Simulation summary

[PET-OMAD-S (machine-learned potential)] Ag₃Au₅ (Amm2, No. 38): Voigt–Reuss–Hill shear modulus = 33.06 GPa, modulus of elasticity (Hill average) = 91.96 GPa, highest Γ-point phonon frequency of the simulation cell = 161.6 cm⁻¹, ΔH_mix from the P63/mmc end members Au and Ag = -46.07 meV/atom, Poisson's ratio (Voigt–Reuss–Hill average) = 0.391, polycrystalline longitudinal elastic wave velocity vl = 3.379 km/s
[r2SCAN+rVV10] CsGdTe₂ (R-3m, No. 166): E(VB) − E(VB−1) in the spin channel of the valence-band maximum = 0.00 eV
[r²SCAN] IrPSe (P2₁3, No. 198): distance to the convex hull = 18 meV/atom, cohesive energy = 5.09 eV/atom, volumetric mass density = 10.13 g/cm3, formation energy with SOC = -0.729 eV/atom; vs experiment: density = 10.3 g/cm³ (pyrite type, 298 K, ordered, X-ray density)
[r²SCAN] MnAu₂Ga (Fm-3m, No. 225), Cd_Ga, 1 out of 8: cell parameter a = 6.426 Å, avg. dopant–NN distance (8 neighbors) = 2.860 Å, change in average atomic volume = 0.908 %
[r2SCAN+rVV10] ScPSe₃ (R-3, No. 148): unscreened Drude plasma energy = 2.05 eV, lowest principal unscreened plasma frequency = 0.70 eV, lowest plasmon frequency = 1.64 eV, optical transparency window width ΔE above the plasmon = 0.00 eV, percentage of solar radiation absorbed by an opaque slab = 67 %, fraction of daylight transmitted by a 10-nm-thick film = 76 %
[r²SCAN] Ce4Ni6Al23 (C2/m): mean atomic volume = 16.6 Å3/atom
[r²SCAN] Ce(CN₂)Cl (P2₁/m, No. 11): net spin moment = 0.00 μB per atom
[r²SCAN] BaIrCuZn (R3m, No. 160): ωp = 4.17 eV, root-mean-square Fermi velocity = 5.46 ×10⁵ m/s, product of electrical resistivity ρ and carrier mean free path λ = 16.3 ×10⁻¹⁶ Ω m², ωp,min = 2.40 eV, max. plasma freq. = 4.82 eV, product of resistivity and electron mean free path along the most favourable axis = 12.4 ×10⁻¹⁶ Ω m²